Calculated properties

Formula & Space group & Functional & Result \\
\hline
monoclinic Hf$_2$V$_4$Ga$_3$N$_3$ & C2/c, monoclinic & r²SCAN & E$_{hull}$ 0.0 meV/atom; atomization energy per atom 5.57 eV/atom; density of states at the Fermi energy 0.41 per eV per atom; γ$_{band}$ 11.6 mJ/(mol K²); theoretical density 8.81 g/cc; heat of formation with spin-orbit effects included -1.041 eV/atom \\
hexagonal Zr$_3$Ru$_3$GeSi$_2$ & P$\bar{6}$2m, hexagonal & PBEsol+DMFT & γ 11.052 mJ/(mol K²) \\